DFT results

## amorphous Mg55Si32Al13 oxide
HSE06 hybrid DFT results
remark: a learned potential made the glass
computed gap with tail states: 5.051 eV

## double perovskite Ca₂ScSbO₆, Fe-for-Sc substitution (Fe_Sc)
r2SCAN with HSE06 band edges results
remark: further charges may be stable
transition level above valence band (+2/+1): 1.23 eV
transition level below conduction band (+2/+1): 4.56 eV
transition level above valence band (+1/0): 1.29 eV
transition level below conduction band (+1/0): 4.49 eV
transition level above valence band (0/-1): 3.85 eV
transition level below conduction band (0/-1): 1.93 eV

## GaAl₂N₃ (#8)
r2SCAN meta-GGA results
switching barrier upper bound: 422 meV/atom
polar well depth upper bound: 294 meV/atom
ideal switching field upper bound: 167 MV/cm
non-polar reference's energy above the crystal: 294 meV/atom

## orthorhombic LaYO₃(001)/cubic LuNiSb(110) interface
r2SCAN+rVV10 results
work of separation: 2.13 J/m²
shortest distance across: 2.04 Å
interface dipole: -1.18 eV

## CaNi₂Si (#194)
r2SCAN meta-GGA results
superconducting temperature at other mu star (0.10): 0.32 K
superconducting temperature at other mu star (0.16): 0.00 K

## defect chalcopyrite HgAl₂Se₄, calculated at 300 K
r2SCAN meta-GGA results
median free path (heat carriers): 110 nm
median speed (heat carriers): 1.8 km/s
median lifetime (heat carriers): 47 ps

## ordered CuIn₀.₅Al₀.₅Se₂ (#82), +1.5% equibiaxial strain in (001)
SevenNet-l3i5+D3(BJ) (machine-learned potential) results
lowest optical phonon at the zone centre (negative if imaginary): 50.18 cm⁻¹

## Pd₈GeBi₂ (#12)
r2SCAN meta-GGA results
electrons per atom (filled shells, Bi 6s): 1.7
band centre from the Fermi level (filled shells, Bi 6s): -11.33 eV
electrons per atom (filled shells, Bi 6p): 3.1
band centre from the Fermi level (filled shells, Bi 6p): -4.01 eV